Calculated properties

titanium disulfide/tungsten diselenide monolayer; r²SCAN+rVV10; unrelaxed work of separation 0.301 J/m²; spacing 3.33 Å; work function of the contact 5.93 eV; change of vacuum level on adding the sheet -0.569 eV